First-principles data

formula, space group, case, method, remark, result
C3H4AgN3, Pna21, holes, HSE06 + spin-orbit coupling, -, Seebeck coefficient at 600 K (doping 1e+18 per cm³) 767 μV/K; Seebeck coefficient at 600 K (doping 1e+19 per cm³) 568 μV/K; Seebeck coefficient at 600 K (doping 1e+20 per cm³) 369 μV/K; Seebeck coefficient at 600 K (doping 1e+21 per cm³) 168 μV/K
Ni-Pt compound NiPt8, I4/mmm, -, r²SCAN, -, calculated band gap 0.00 eV
ordered Hf0.75Ti0.25O2, I-42m, "Vac(O) center, Wyckoff position 8i (0.21, 0.21, 0.16)", r2SCAN with HSE06 band edges, -, transition level above valence band (+2/0) 4.21 eV; transition level below conduction band (+2/0) 0.95 eV; transition level above valence band (0/-1) 4.35 eV; transition level below conduction band (0/-1) 0.81 eV
Cr2AlC (0001) [P6_3/mmc]/Ag (111) [Fm-3m] interface, -, -, r2SCAN+rVV10, -, work of separation 3.43 J/m²; shortest distance across 2.82 Å; contact potential 0.184 eV
SrCu2(TeO3)2Cl2, P21, -, r²SCAN, -, hole mass (along b) 5.6 m_e; hole mass (at 4° from the normal to the bc plane) 7.3 m_e; hole mass (at 4° from c) 34 m_e
Rb4K2Fe2O5 (rubidium potassium iron oxide), C2/m, -, r2SCAN+U, -, elastic constant (C46) 6.8 GPa
IGZO, P2/m, "Al(Ga)–Sn(Ga) pair, ordered mixed crystal", HSE, shallow levels aren't counted, only stable charge 1 e
HfZrO4 (001) [P-1] [baddeleyite (001)] with a Rb2PbCl6 (100) [Fm-3m] overlayer, -, -, r2SCAN+rVV10 with HSE06 band edges, -, valence offset (film less substrate) -0.31 eV; conduction offset (film less substrate) -3.40 eV